Computed values

ThScIn₂Sn₄ (No. 123) / r²SCAN+rVV10 / volume of the conventional unit cell (8 atoms) 198.3 Å³
ordered Sr₀.₂₅Ca₀.₇₅Se₂ (No. 3) / DFT-HSE06 / volume of the conventional unit cell 322.8 Å³ / number of atoms in the cell 12 / volume per atom 26.90 Å³
RuIr₂Si₂ (No. 164) / DFT-PBEsol / volume of the conventional unit cell (Z = 1) 69.41 Å³
Tl₄BeO₂F₂ (No. 5) / DFT-r2SCAN / volume of the conventional unit cell 357.7 Å³ / number of atoms in the cell 18
Ca2SbNbO6 (P4/mmm) / MACE-MPA-0 (machine-learned potential) / unit cell volume 141.0 Å³ / number of atoms in the cell 10
VMo₃ (No. 71) / DFT-PBEsol / unit cell volume (8 atoms) 117.6 Å³
Na₂BaW₂O₈ (No. 148) / DFT-r2SCAN / cell volume V (hexagonal axes, Z = 3) 592.8 Å³
ZrCl₄ (zirconium(IV) chloride) (No. 18) / r²SCAN+rVV10 / unit cell volume (10 atoms) 259.6 Å³ / volume per atom 25.96 Å³
ST12 silicon / MACE-MPA-0 (machine-learned potential) / cell volume V (12 atoms) 216.3 Å³
ScO (scandium monoxide) (No. 225) / DFT-r2SCAN / unit cell volume 87.76 Å³ / number of atoms in the cell 8
Sr₆PdCd₂ (No. 189) / DFT-PBEsol / unit cell volume (9 atoms) 325.3 Å³
Ca₂AgBiO₄ (No. 26) / DFT-PBE / cell volume 240.4 Å³ / number of formula units Z 2
Mn₃Co₃Ni₂N₂ (No. 115) / PET-OMat-S (machine-learned potential) / conventional cell volume (Z = 1) 103.8 Å³ / volume per atom 10.38 Å³
Sn₂PtS₆ (No. 164) / vdW-DF-C09 (remark: doubtful: it relaxed to a cell whose proportions differ from the given one's by over 8%) / unit cell volume 184.6 Å³ / number of formula units Z 1
Cd₃AsI₃ (No. 6) / r²SCAN+rVV10 / conventional cell volume (7 atoms) 256.4 Å³ / volume per atom 36.63 Å³
Nd2O3 (P-3m1) / MACE-MPA-0 (machine-learned potential) / cell volume 78.14 Å³ / number of formula units Z 1
normal spinel cobalt gallate / DFT-r2SCAN / cell volume V (56 atoms) 580.2 Å³
Sc4Cu3Ag (Im-3m) / DFT-r2SCAN / unit cell volume (16 atoms) 284.3 Å³
YNiCdSi2 (I-4m2) / DFT-HSE06 / unit-cell volume (Z = 2) 171.9 Å³
Mg2Fe3Ge (R-3m) / DFT-PBE / volume of the conventional unit cell (hexagonal axes, 18 atoms) 259.7 Å³
LiTaI₆ (No. 148) / r²SCAN+rVV10 / unit cell volume (hexagonal axes) 838.1 Å³ / number of atoms in the cell 24 / volume per atom 34.92 Å³
Pb₃Hg₂Zn₃S₈ (No. 156) / DFT-HSE06 / cell volume (Z = 1) 424.3 Å³
Zr₄BN₂ (No. 166) / DFT-r2SCAN / volume of the unit cell (hexagonal axes, Z = 6) 606.5 Å³ / volume per atom 14.44 Å³
AgMn₄O₈ (No. 10) / DFT-r2SCAN / unit cell volume 273.5 Å³ / number of atoms in the cell 26